We ran PET-OMAD-S+D3(BJ) (machine-learned potential) on WMoS₂Se₂ (Cm, No. 8) and found that its cell volume V (12 atoms) is 210.5 Å³.